{"formula": "fluorite-type FeSi₂", "xc": "HSEsol", "conventional cell volume (12 atoms) [Å³]": 147.5}
{"formula": "CdTe", "sg": "P6₃/mmc", "xc": "DFT (PBE)", "conventional cell volume [Å³]": 116.4, "number of atoms in the cell": 4}
{"formula": "Sc₂WMo", "sg": "P4mm", "xc": "r2SCAN+SOC", "unit cell volume [Å³]": 78.58, "number of formula units Z": 1, "volume per atom [Å³]": 19.65}
{"formula": "Rb₃Na₂Lu₅O₁₀", "sg": "C2/m", "xc": "r2SCAN meta-GGA", "cell volume V [Å³]": 606.4, "number of atoms in the cell": 40}
{"formula": "Sr₂TiSnO₆", "sg": "P4/mmm", "xc": "WC", "cell volume [Å³]": 127.8, "number of atoms in the cell": 10}
{"formula": "Nb₄BPSe₂", "sg": "P3̄m1", "xc": "SevenNet-l3i5 (machine-learned potential)", "remark": "doubtful: it relaxed to a cell whose proportions differ from the given one's by over 8%", "conventional cell volume [Å³]": 132.9, "number of formula units Z": 1}
{"formula": "CaAu₂SiSe₄", "sg": "I222", "xc": "MACE-MPA-0 (machine-learned potential)", "cell volume V (Z = 2) [Å³]": 454.7}
{"formula": "CsYbF₃", "sg": "Pm3̄m", "xc": "DFT (PBEsol)", "conventional cell volume (Z = 1) [Å³]": 85.58, "volume per atom [Å³]": 17.12}
{"formula": "Na₂Be₄(B₂O₅)(BO₃)₂", "sg": "P1", "xc": "AM05", "volume of the conventional unit cell [Å³]": 1640, "number of atoms in the cell": 168}
{"formula": "Ti₃FeN", "sg": "Pm3̄m", "xc": "r2SCAN meta-GGA", "volume of the unit cell [Å³]": 67.55, "number of formula units Z": 1}
{"formula": "CeSnO₄", "sg": "P4/mmm", "xc": "r2SCAN+rVV10", "unit cell volume [Å³]": 73.02, "number of formula units Z": 1}
{"formula": "rock-salt LaP", "sg": "Fm-3m", "xc": "DFT (PBEsol)", "unit cell volume [Å³]": 213.5, "number of formula units Z": 4}
{"formula": "Ca₃UO₆", "sg": "R3", "xc": "r2SCAN meta-GGA", "unit cell volume (hexagonal axes, Z = 3) [Å³]": 439.8}
{"formula": "Sn7Ge3Si6", "sg": "Pm", "xc": "r2SCAN meta-GGA", "volume of the unit cell [Å³]": 427.4, "number of formula units Z": 1, "volume per atom [Å³]": 26.71}
{"formula": "SiSSe", "sg": "P21/c", "xc": "r2SCAN+D3(BJ)", "unit-cell volume (Z = 4) [Å³]": 299.7}
{"formula": "RbBF₄", "sg": "Cmcm", "xc": "DFT (PBEsol)", "volume of the conventional unit cell (Z = 4) [Å³]": 435.5}
{"formula": "Be₂Hf", "sg": "P6/mmm", "xc": "HSE12s", "cell volume V (Z = 1) [Å³]": 38.90}
{"formula": "Cu₂InAlO₄", "sg": "P3̄m1", "xc": "SevenNet-0 (machine-learned potential)", "unit cell volume [Å³]": 97.25, "number of formula units Z": 1, "volume per atom [Å³]": 12.16}
{"formula": "SnC", "sg": "P6₃mc", "xc": "PET-OMAD-S (machine-learned potential)", "unit cell volume (Z = 4) [Å³]": 127.5}
{"formula": "Pt2SnTe3", "sg": "C2/m", "xc": "r2SCAN meta-GGA", "volume of the unit cell (Z = 4) [Å³]": 611.8, "volume per atom [Å³]": 25.49}
{"formula": "Sr4In2N", "sg": "I41/amd", "xc": "r2SCAN+rVV10", "unit-cell volume [Å³]": 828.5, "number of atoms in the cell": 28}
{"formula": "SrCdSi", "sg": "P6̄m2", "xc": "DFT (PBEsol)", "cell volume (Z = 1) [Å³]": 78.43}
{"formula": "TeAsBr", "sg": "P3m1", "xc": "DFT-LDA", "volume of the unit cell [Å³]": 80.50, "number of atoms in the cell": 3}
{"formula": "W6IrAl", "sg": "Pm-3", "xc": "r2SCAN meta-GGA", "unit-cell volume [Å³]": 123.7, "number of atoms in the cell": 8}
{"formula": "Hf₂InC MAX phase", "sg": "P6₃/mmc", "xc": "r2SCANh", "conventional cell volume [Å³]": 140.5, "number of formula units Z": 2}
{"formula": "Nb₁₀CuRh", "sg": "C2/m", "xc": "HSE06 hybrid DFT", "unit cell volume (24 atoms) [Å³]": 406.9, "volume per atom [Å³]": 16.95}
{"formula": "NbAu₂Co", "sg": "P4/mmm", "xc": "SevenNet-0 (machine-learned potential)", "remark": "doubtful: it relaxed to a cell whose proportions differ from the given one's by over 8%", "volume of the conventional unit cell (Z = 1) [Å³]": 64.77}
{"formula": "Pb2CdSn2S5", "sg": "R-3m", "xc": "DFT (PBEsol)", "volume of the unit cell (hexagonal axes) [Å³]": 710.1, "number of atoms in the cell": 30, "volume per atom [Å³]": 23.67}
{"formula": "CaInNH₂", "sg": "P6̄m2", "xc": "rev-vdW-DF2", "cell volume (5 atoms) [Å³]": 100.8, "volume per atom [Å³]": 20.17}
{"formula": "Zr₄CoRu₃", "sg": "P4/mmm", "xc": "r2SCAN meta-GGA", "cell volume [Å³]": 137.1, "number of formula units Z": 1}
{"formula": "Mg₂Cu", "sg": "P6₂22", "xc": "EAM (force field)", "remark": "doubtful: it relaxed to a cell whose proportions differ from the given one's by over 8%", "volume of the unit cell [Å³]": 352.8, "number of atoms in the cell": 18}
{"formula": "Ba₂In", "sg": "Pnma", "xc": "r2SCAN+rVV10", "unit cell volume (Z = 4) [Å³]": 516.6, "volume per atom [Å³]": 43.05}